Task: estimate the r²SCAN+rVV10 result for C19H16BrNO (space group P21).
Answer: cell volume V (76 atoms) 733.4 Å³

Q: What does r²SCAN+rVV10 give for AgCdInSe3 (space group Cc)?
A: The unit cell volume (24 atoms) is 669.4 Å³ and the volume per atom is 27.89 Å³.

Q: What does r2SCAN give for As3Ga4P (space group I-42m)?
A: The unit cell volume is 353.3 Å³, the number of formula units Z is 2 and the volume per atom is 22.08 Å³.

Task: estimate the r2SCAN result for Pt7Rb2 (space group P-3m1).
Answer: unit cell volume 176.8 Å³ and number of atoms in the cell 9

Q: What does r²SCAN+U give for Mo2O3 (molybdenum sesquioxide) (space group R-3c)?
A: The cell volume V (hexagonal axes) is 361.2 Å³ and the number of atoms in the cell is 30.

Task: estimate the r²SCAN+rVV10 result for AtSeTl3 (space group R-3m).
Answer: conventional cell volume (hexagonal axes, 30 atoms) 1067 Å³

Q: What does SevenNet-0 (machine-learned potential) give for niningerite (magnesium sulphide)?
A: The volume of the conventional unit cell is 142.5 Å³, the number of formula units Z is 4 and the volume per atom is 17.82 Å³.

Task: estimate the PBEsol result for CuZr8 (space group I4/mmm).
Answer: unit-cell volume 377.0 Å³, number of atoms in the cell 18 and volume per atom 20.95 Å³

Q: What does LDA give for GaInN5Sc3 (space group R3m)?
A: The volume of the conventional unit cell (hexagonal axes) is 323.5 Å³ and the number of formula units Z is 3.

Task: estimate the r2SCAN result for ReB2-type manganese diboride.
Answer: cell volume 46.02 Å³ and number of formula units Z 2

Q: What does optB88-vdW give for AsB3InN3 (space group R3m)?
A: The unit cell volume (hexagonal axes, 24 atoms) is 253.2 Å³ and the volume per atom is 10.55 Å³.

Task: estimate the r²SCAN+U result for Mn3O14P4 (space group P1).
Answer: unit-cell volume (42 atoms) 587.2 Å³

Task: estimate the r2SCAN result for Fe2H2Ti3 (space group I4/mmm).
Answer: unit cell volume 144.3 Å³ and number of formula units Z 2

Q: What does mBEEF give for Co2MoNi (space group Fmmm)?
A: The cell volume (Z = 4) is 178.8 Å³.

Task: estimate the r2SCAN result for N20Ti19 (space group I4/m).
Answer: conventional cell volume (Z = 2) 751.9 Å³ and volume per atom 9.640 Å³

Q: What does PBEsol give for Ga2In3Sb5 (space group I-4m2)?
A: The cell volume V is 642.8 Å³ and the number of atoms in the cell is 20.

Q: What does r²SCAN+U give for Li4Nb2Ni3O16Ti3 (space group Cm)?
A: The unit-cell volume is 584.1 Å³ and the number of atoms in the cell is 56.

Q: What does PBEsol give for Ba2Bi2Cd (space group Ibam)?
A: The conventional cell volume (Z = 4) is 769.0 Å³ and the volume per atom is 38.45 Å³.

Q: What does PET-OMat-S (machine-learned potential) give for Nb7Mn (space group I4/mmm)?
A: The unit cell volume (16 atoms) is 278.0 Å³.

Q: What does SCAN give for MgPbSe3Zn (space group P3m1)?
A: The unit-cell volume (Z = 1) is 169.7 Å³ and the volume per atom is 28.29 Å³.

Q: What does PBE+U give for F2O3Rb2V2 (space group C2/m)?
A: The unit-cell volume is 726.5 Å³ and the number of formula units Z is 4.

Task: estimate the LDA result for TiS2 (titanium(IV) sulfide) (space group R3m).
Answer: unit-cell volume (hexagonal axes, 9 atoms) 157.2 Å³

Task: estimate the r2SCAN result for BRu3Sn (space group Pm-3m).
Answer: cell volume V (Z = 1) 69.00 Å³

Q: What does r2SCAN give for CuS (copper monosulfide) (space group C2/c)?
A: The cell volume is 129.6 Å³, the number of formula units Z is 4 and the volume per atom is 16.20 Å³.